First-principles data

Calculations on electrons in triclinic K2Mg(H2P2O7)2·2H2O in P-1, #2 with r2SCAN + SOC yield a highest power factor normalised by the relaxation time at 300 K of 3.0 ×10¹⁰ W/(m K² s), a highest power factor normalised by the relaxation time at 600 K of 8.5 ×10¹⁰ W/(m K² s) and a highest power factor normalised by the relaxation time at 900 K of 15 ×10¹⁰ W/(m K² s).
Calculations on a Ba substitutional on Y (site 2 of 3) in monoclinic Y2O3 in C2/m, #12 (sublattice concentration 1/12) with HSE yield a theoretical max. energy gap near E_F of 3.410 eV, a theoretical gap between the highest occupied and lowest unoccupied levels of 2.013 eV, a total spin moment m_s of the cell of 1 μ_B and a max. atomic spin moment m_s of 0.518 μ_B. As measured, undoped Y2O3 (Ia-3) has a band gap of 5.6 eV (approximate value).
Calculations on orthorhombic Y2Al2Sn in Cmmm, #65 with r²SCAN yield an yttrium electric field gradient (V_zz) of -3.45 ×10²¹ V/m², an electric field gradient asymmetry η at the yttrium nucleus of 0.32, an aluminum electric field gradient (V_zz) of -1.41 ×10²¹ V/m², an electric field gradient asymmetry η at the aluminum nucleus of 0.85, an Al quadrupolar coupling constant C_Q (absolute value) of 4.99 MHz and a highest nuclear quadrupole resonance frequency of aluminum of 1.35 MHz.
Calculations on antisite Sn on the S sublattice in orthorhombic SrSnS3 in Pnma, #62 (Wyckoff 4c, x = 0.47, y = 0.25, z = 0.1) with r2SCAN with HSE06 band edges (remark: further charges may be stable) yield a number of unpaired electrons per defect of charge +4 of 0.00, a number of unpaired electrons per defect of charge +2 of 0.00, a number of unpaired electrons per defect of charge +1 of 1, a number of unpaired electrons per defect of charge -1 of 1 and a number of unpaired electrons per defect of charge -2 of 0.00.
With WC, we obtain for monoclinic Cs2Mg2CuAgSe4 in C2/m, #12 an atomic volume of 28.4 Å³ per atom.
With r²SCAN, we obtain for the tetragonal ScZrTi2As2(103) surface in I4mm, #107 (a half-occupied layer of As termination above Zr and, on the other side, a half-occupied layer of As termination above Ti, As and Sc) a mean surface excess energy per unit area of 1.84 J/m2 and a half the trace of the mean surface stress tensor (tensile positive) of 1.3 N/m.
Calculations on monoclinic Ba2Pd3Ga2 in C2/m, #12 with r²SCAN yield a CIELAB lightness L* of 73, an a* of 3, a CIELAB b* of 2 and a C* of 4.
Calculations on rhombohedral Na6Pb3P4S16 in R3m, #160 with r²SCAN yield a root mean square atomic displacement (Na, ∥ c, 298 K) of 0.175 Å, a u_rms of Na perpendicular to c at 298 K of 0.215 Å, a root mean square atomic displacement (Pb, ∥ c, 298 K) of 0.133 Å, a u_rms of Pb perpendicular to c at 298 K of 0.149 Å, a root mean square atomic displacement (P, ∥ c, 298 K) of 0.114 Å and a u_rms of P perpendicular to c at 298 K of 0.113 Å.
With r²SCAN, we obtain for orthorhombic ScMg3Ag2 in Pmc21, #26 an unscreened free-carrier plasma energy ħω_p of 3.51 eV, a lowest principal unscreened plasma frequency of 2.61 eV, a lowest plasmon excitation energy of 11.23 eV, a plasmonic FOM (−Re ε/Im ε) at 633 nm of 0.78, a solar energy absorption of an opaque layer of 29 % and a visible transmittance T_vis at a film thickness of 10 nm of 25 %.
Calculations on triclinic C9H12N4S in P-1, #2 with r2SCAN+rVV10 yield a minimum H–N interatomic distance of 1.04 Å, a minimum C–H interatomic distance of 1.08 Å, a minimum C–N interatomic distance of 1.30 Å and a minimum C–S interatomic distance of 1.68 Å.
With r2SCAN+rVV10 with HSE06 band edges, we obtain for In vacancy in AgInGeTe4 in I-4 (remark: further charges may be stable) an acceptor ionization energy (1-/0) of 0.03 eV, a (1-/0) acceptor level below the conduction band of 1.32 eV, a (2-/1-) double acceptor level above the valence band of 0.94 eV, a (2-/1-) double acceptor level below the conduction band of 0.41 eV, a (3-/2-) triple acceptor level above the valence band of 1.06 eV and a (3-/2-) triple acceptor level below the conduction band of 0.29 eV.
Calculations on YSc2Rh in Pnma with r²SCAN yield a 4d-projected electron count per Y site in the occupied bands of 2.1, an Y 4d-band center vs. E_F (occupied states) of -1.62 eV, a 3d-projected electron count per Sc site in the occupied bands of 1.7, a Sc 3d-band center vs. E_F (occupied states) of -1.50 eV, a 4d-projected electron count per Rh site in the occupied bands of 8.4 and a Rh 4d-band center vs. E_F (occupied states) of -2.92 eV.